HSE06 run on CsFe2SnBr8 in #1 finished: largest unsigned sphere-projected magnetic moment among iron sites = 3.91 μB, largest unsigned sphere-projected magnetic moment among bromine sites = 0.15 μB
HSE06 run on GaCrTeO6 in #102 finished: largest unsigned sphere-projected magnetic moment among chromium sites = 2.45 μB
HSE06 run on Sc2CrVO6 in R3 finished: largest unsigned sphere-projected magnetic moment among chromium sites = 2.45 μB, largest unsigned sphere-projected magnetic moment among vanadium sites = 1.52 μB
HSE06 run on Ca2Co2O5 in #13 finished: largest unsigned sphere-projected magnetic moment among cobalt sites = 3.00 μB, largest unsigned sphere-projected magnetic moment among oxygen sites = 0.17 μB